First-principles data

Cs2LiBaBr5 (space group Cmc2_1, no. 36) / r2SCAN+rVV10 shifted to the HSE06 gap / refractive index n (λ → ∞) 1.69 / high-frequency relative permittivity 2.86 / n at 589 nm 1.72 / optical birefringence (λ → ∞) 0.017 / Δn(589 nm) 0.019 / Abbe coefficient 38
GeSiO4 (space group I-4, no. 82) / r2SCAN meta-GGA / m_h* (ab plane) 13 m_e / m_h* along c 18 m_e